| crystal | symmetry | theory | result |
|---|---|---|---|
| TlInSeBr6 | I-4 | r²SCAN | cell volume V (18 atoms) 569.1 Å³ |
| Ta2Mo | C2/m | PBEsol | volume of the conventional unit cell (Z = 4) 201.3 Å³ |
| LaTeF | P4/nmm | LDA | cell volume 132.5 Å³; number of formula units Z 2 |
| Ca2OS | Pmmn | MACE-MPA-0 (machine-learned potential) | volume of the unit cell (8 atoms) 154.1 Å³; volume per atom 19.27 Å³ |
| ZrGe2O6 | P-31m | SevenNet-l3i5 (machine-learned potential) | volume of the unit cell 97.66 Å³; number of atoms in the cell 9 |
| C26H26N2O3S | P1 | r2SCAN+rVV10 | unit cell volume (Z = 1) 530.1 Å³ |
| ZrTa3Si2 | Fmm2 | r²SCAN | cell volume 401.3 Å³; number of atoms in the cell 24 |
| CsCl-type LaHg | Pm-3m | r²SCAN | cell volume V 59.36 Å³; number of atoms in the cell 2 |
| Ga2Al2GeSb2Te | P2_12_12 | r2SCAN+rVV10 | cell volume (16 atoms) 442.1 Å³ |
| vacancy-ordered double perovskite Cs2PbCl6 | Fm-3m | LDA | cell volume (Z = 4) 1019 Å³ |
| MgZnF4 | P-42_1m | PBE | volume of the conventional unit cell 141.1 Å³; number of formula units Z 2 |
| FeCo2B | Pnma | r²SCAN | unit cell volume 152.2 Å³; number of atoms in the cell 16; volume per atom 9.510 Å³ |
| CdIn2GeSb2As2 | Fmm2 | SG4 | unit-cell volume (32 atoms) 944.7 Å³ |
| Ti2TaMoC4 | P2/m | optB88-vdW | unit cell volume 84.03 Å³; number of atoms in the cell 8 |
| Sc2AlN3 | I4/mmm | r²SCAN | cell volume V (Z = 2) 125.9 Å³; volume per atom 10.49 Å³ |
| tin(II) oxide | Pmn2_1 | rev-vdW-DF2 | volume of the unit cell (4 atoms) 76.13 Å³ |
| BaMnNiP2 | P4/nmm | r²SCAN | volume of the unit cell (10 atoms) 198.1 Å³; volume per atom 19.81 Å³ |
| Hg2GeSiP4 | I-4 | HSE06 | cell volume V (16 atoms) 347.7 Å³ |
| RbLiSnF6 | P312 | HSE06 | unit cell volume 155.5 Å³; number of atoms in the cell 9; volume per atom 17.28 Å³ |
| PtTi | R-3m | r²SCAN | cell volume (hexagonal axes, 6 atoms) 94.51 Å³ |
| Ba2ZrPbO6 | P4/mmm | SevenNet-0 (machine-learned potential) | cell volume (10 atoms) 159.0 Å³ |
| Na2AcBiSe4 | P2/m | r²SCAN | unit cell volume 230.2 Å³; number of atoms in the cell 8 |
| Sc3SbS3 | Cm | HSE06 | volume of the conventional unit cell (14 atoms) 453.9 Å³; volume per atom 32.42 Å³ |
| K2AlTaS5 | P-1 | r2SCAN+rVV10 | unit cell volume (Z = 2) 466.2 Å³ |
| Zr4CuAs | P4/mcc | PBEsol | unit cell volume (12 atoms) 226.9 Å³; volume per atom 18.91 Å³ |
| InHfS2 | P6_3/mmc | rev-vdW-DF2 | unit cell volume (Z = 2) 174.2 Å³ |
| TeCl4 | C2/c | HSE06+D3 | cell volume V 2334 Å³; number of formula units Z 16 |
| Ba3SrPt2O9 | P-3m1 | r²SCAN | volume of the conventional unit cell (Z = 1) 222.6 Å³; volume per atom 14.84 Å³ |
| HfTiZnGa | I-4m2 | PBEsol | unit-cell volume (8 atoms) 129.8 Å³; volume per atom 16.23 Å³ |
| ZrS2O6 | P-3m1 | optPBE-vdW | cell volume V (9 atoms) 138.1 Å³ |
| LiAlH4 | P21/c | r²SCAN | unit cell volume 101.4 Å³; number of atoms in the cell 12 |
| CuCl4 | P2_1/c | r2SCAN+rVV10 | volume of the unit cell 463.0 Å³; number of atoms in the cell 20; volume per atom 23.15 Å³ |